Computed values

[r2SCAN] monoclinic K₂SrPuO₄ (No. 10): electron band mass = 4.50 m0
[r2SCAN] orthorhombic Ba₃Ti₂O₇ (No. 42): electron band mass = 1.30 m0
[PBEsol] PdTeBr2 (P21/m) (remark: doubtful: the gap is so narrow that the bands may be inverted): electron band mass = 0.45 m0
[r2SCAN] tetragonal Cs₂OsO₂Cl₄ (No. 139): electron band mass = 5.60 m0
[PBEsol] Na3AsS4 (Pmn21): electron band mass = 0.59 m0
[MS-B86bl] orthorhombic CdHg₂S₃ (No. 44) (remark: doubtful: the gap is so narrow that the bands may be inverted): electron band mass = 0.03 m0
[r²SCAN+U+rVV10] monoclinic TiV₂Cl₆ (No. 12): electron band mass = 34.00 m0
[HSE06+D3(BJ)] triclinic ordered Al₀.₇₅Ga₀.₂₅Se₂ (No. 1) (remark: doubtful): electron band mass = 0.28 m0
[WC] rhombohedral TlHCl₂ (No. 166): electron band mass = 0.65 m0
[r²SCAN+U] SrMg30CrO32 (P4/mmm): electron band mass = 0.42 m0
[r²SCAN+rVV10] PbBiS2F (P4/nmm): electron band mass = 0.30 m0
[r²SCAN+rVV10] triclinic KTcBr₅ (No. 2): electron band mass = 0.98 m0
[r²SCAN+rVV10] K7O2I2Br (I4/mmm): electron band mass = 0.39 m0
[r²SCAN+rVV10] rhombohedral Cs₄SrCl₆ (No. 167): electron band mass = 0.46 m0
[r²SCAN+rVV10] orthorhombic CuAsSe₂ (No. 62): electron band mass = 0.35 m0
[r2SCAN] tetragonal LiCmSe₂ (No. 141): electron band mass = 0.92 m0